DFT results

With r2SCAN, we obtain for AgScIr2O6 (Pnma) a unit cell volume (80 atoms) of 946.4 Å³ and a volume per atom of 11.83 Å³.
Calculations on TaCr$_{3}$Cu$_{2}$S$_{8}$ (R-3m) with SevenNet-0 (machine-learned potential) (remark: not the ground state) yield a unit cell volume (hexagonal axes, 42 atoms) of 742.5 Å³.
With PET-MAD-S 1.6 (machine-learned potential), we obtain for L12 TiPt3 (Pm-3m) a volume of the unit cell of 60.15 Å³, a number of formula units Z of 1 and a volume per atom of 15.04 Å³.
Calculations on MoO$_{8}$P$_{2}$ (P1) with r2SCAN+U yield a unit cell volume (11 atoms) of 151.9 Å³ and a volume per atom of 13.81 Å³.